Computed values

Ag₂Cu₂PI [P4mm, no. 99] by LDA → volume of the conventional unit cell (6 atoms) 115.0 Å³
CrB₄ [Immm, no. 71] by PBEsol → volume of the conventional unit cell 72.77 Å³, number of formula units Z 2
CsZr₂Se₆ [Immm, no. 71] by r2SCAN → volume of the conventional unit cell (Z = 2) 482.4 Å³, volume per atom 26.80 Å³
Ga4P3Bi [P-43m] by PBEsol+D3 → volume of the conventional unit cell 180.8 Å³, number of formula units Z 1
MnRe₂O₈ [P3̄m1, no. 164] by r2SCAN+rVV10 (remark: not the ground state) → volume of the conventional unit cell (11 atoms) 173.6 Å³
CaRh₂GeP [I4mm, no. 107] by BEEF-vdW → volume of the conventional unit cell 173.2 Å³, number of formula units Z 2
BaIrGe₃ [I4mm, no. 107] by PBEsol → volume of the conventional unit cell 207.8 Å³, number of atoms in the cell 10
rock salt YO by HSE06 → volume of the conventional unit cell 108.8 Å³, number of atoms in the cell 8
MgSi2O5 [Cmcm] by r2SCAN+rVV10 → volume of the conventional unit cell 301.5 Å³, number of formula units Z 4
tetragonal LaVO₄ by SevenNet-0+D3(BJ) (machine-learned potential) → volume of the conventional unit cell 367.5 Å³, number of formula units Z 4, volume per atom 15.31 Å³
AgHgAsTe3 [Cc] by PBEsol → volume of the conventional unit cell 667.8 Å³, number of formula units Z 4, volume per atom 27.82 Å³
HfTi₂Hg₃ [P4/mmm, no. 123] by PBEsol → volume of the conventional unit cell (Z = 1) 112.7 Å³, volume per atom 18.78 Å³
2H-MoTe₂ [P6₃/mmc, no. 194] by rev-vdW-DF2 → volume of the conventional unit cell 152.1 Å³, number of atoms in the cell 6, volume per atom 25.35 Å³
cubic double perovskite Ba₂ScTaO₆ by WC → volume of the conventional unit cell (40 atoms) 552.8 Å³
CsKLiAlH6 [F-43m] by HSE06 → volume of the conventional unit cell (40 atoms) 541.5 Å³, volume per atom 13.54 Å³
alpha-quartz SiO2 [P3221] by Vashishta (force field) → volume of the conventional unit cell (9 atoms) 113.2 Å³